Compound & Space group & System & Theory & Remark & Result \\
\hline
orthorhombic Na₂GeOS₂ & Cmc2₁ & - & r2SCAN & - & atomic volume 20.8 Å³/atom \\
melt-quenched amorphous Y-Zr-Hf-O (cation ratio Y:Zr:Hf = 41:38:21) & - & - & r2SCAN & a learned potential made the glass & static relative permittivity 20.4 \\
rhombohedral SrCa₂Pd₈Pt intermetallic & R3̄m & - & r2SCAN & - & CIE L* 82; a* 0.00; b* coordinate in CIELAB colour space 7; colour coordinate C* (CIELAB) 7 \\
TlBaPS4 & P21/m & - & HSE06 & - & computed direct gap E_g^dir 3.03 eV; computed E_g^SOC 2.92 eV; computed direct gap E_g,dir with spin-orbit coupling included 2.95 eV \\
orthorhombic scandium hafnium nitride (ScHf₂N₂) & Immm & - & PBEsol & without LO-TO splitting & highest optical phonon frequency at Γ 543 cm⁻¹ \\
orthorhombic ordered InSe₀.₂₅S₀.₇₅ & Pmn2₁ & electrons & HSE06+SOC & - & thermoelectric power at room temperature and a carrier density of 1e+18 cm⁻³ -403 μV/K; thermoelectric power at room temperature and a carrier density of 1e+19 cm⁻³ -213 μV/K; thermoelectric power at room temperature and a carrier density of 1e+20 cm⁻³ -69 μV/K \\
orthorhombic Ru₂PtAl₃ intermetallic & Cmmm & - & MACE-MPA-0 (machine-learned potential) & - & G_H 120.5 GPa; Hill Young's modulus E_H 306.0 GPa; Hill-averaged Poisson ratio 0.270; longitudinal acoustic velocity (polycrystalline average) 6.294 km s⁻¹; isotropic aggregate V_S 3.532 km s⁻¹; θ_D from elastic constants 489.0 K \\
cubic Ir(111) on a hexagonal InN(0001)A substrate & - & - & r²SCAN+rVV10 with HSE06 band edges & this method failed a lab check: a barrier's change between two metals on one substrate & n-SBH -0.282 eV; p-SBH 0.966 eV \\
monoclinic thallium scandium plutonium sulfide (Tl₃Sc₂PuS₆) & C2/m & - & r2SCAN & - & atomic volume 24.7 Å³/atom \\
Ir2NbGa & I4/mmm & 193Ir Mössbauer spectrum & r2SCAN & - & Ir isomer shift relative to Ir metal 0.06 mm/s \\
tetragonal Mg₅Pd₄Sn intermetallic & P4/mmm & - & r2SCAN & - & spectral reflectance R(λ) at 450 nm 66 %; spectral reflectance R(λ) at 550 nm 73 %; spectral reflectance R(λ) at 633 nm 78 %; spectral reflectance R(λ) at 650 nm 78 % \\
monoclinic chromium zirconium selenide (CrZr₂Se₄) & C2/m & - & r2SCAN & - & electric field gradient V_zz at Cr -0.80 ×10²¹ V/m²; quadrupole asymmetry parameter for chromium 0.87; absolute value of the nuclear quadrupole coupling constant of chromium 2.90 MHz; maximum chromium nuclear quadrupole resonance (NQR) frequency 1.62 MHz; electric field gradient V_zz at Zr -3.75 ×10²¹ V/m²; quadrupole asymmetry parameter for zirconium 0.09 \\
orthorhombic yttrium manganese germanide (YMnGe) & Pnma & (001) surface, top layer a half-occupied layer of Mn, then a half-occupied layer of Mn and Ge & r2SCAN & - & outward displacement of the outermost Mn atoms relative to the slab centre -0.25 Å \\
Nb4Co5Bi5 & I-4 & - & r2SCAN & - & rms displacement of Nb along c at 298 K 0.063 Å; root mean square atomic displacement (Nb, ⊥ c, 298 K) 0.064 Å; rms displacement of Co along c at 298 K 0.067 Å; root mean square atomic displacement (Co, ⊥ c, 298 K) 0.067 Å; rms displacement of Bi along c at 298 K 0.069 Å; root mean square atomic displacement (Bi, ⊥ c, 298 K) 0.069 Å \\
tetragonal tungsten silicide (W₂Si) & I4/mcm & - & PBEsol+DMFT at 600 K with a fixed double counting & - & magnetic-ion PDOS normalized to the total DOS at the poorer DMFT gap edge (0 when the gap is absent or determined by a wide band) 0.00 % \\
monoclinic thallium iron sulfide (TlFe₂S₃) & P2₁/m & - & r2SCAN & - & bulk modulus B_0 17 GPa \\